Crystal, Symmetry, Functional, Volume of the conventional unit cell (38 atoms) [Å³], Volume per atom [Å³]
Ti₈As₂S₉, "C2/m, no. 12", DFT (r2SCAN), 732.3, 19.27